When face-centered cubic Rh is calculated with DFT (r2SCAN), the unit cell volume (4 atoms) is 54.88 Å³ and the volume per atom is 13.72 Å³.
When Li2PdPt [P-6m2] is calculated with DFT (r2SCAN), the unit cell volume (Z = 1) is 54.56 Å³.